Within PBEsol, monoclinic S₄SnTi (P2₁/c, no. 14) is found to have a unit cell volume (Z = 2) of 227.1 Å³.
Within r²SCAN, B82 InNi₂ is found to have a cell volume V (Z = 2) of 81.60 Å³ and a volume per atom of 13.60 Å³.
Within AM05, L10 CoPt is found to have a cell volume V (2 atoms) of 25.71 Å³.
Within r²SCAN, orthorhombic Fe₂Pd₃Pt (Cmmm, no. 65) is found to have a unit cell volume of 170.9 Å³ and a number of formula units Z of 2.
FeScGeSe5 (P-1) was studied in r2SCAN+rVV10, where its unit-cell volume equals 836.8 Å³, its number of atoms in the cell equals 32 and its volume per atom equals 26.15 Å³.
Within r²SCAN, Ga2Al3SeI8Br (P1) is found to have a unit cell volume (Z = 1) of 671.2 Å³ and a volume per atom of 44.75 Å³.
tetragonal InN₂Y (I4₁/amd, no. 141) was studied in MACE-MPA-0+D3(BJ) (machine-learned potential), where its unit cell volume (Z = 4) equals 217.7 Å³.
Within PBEsol, A15 AsV₃ is found to have a unit cell volume (8 atoms) of 102.0 Å³.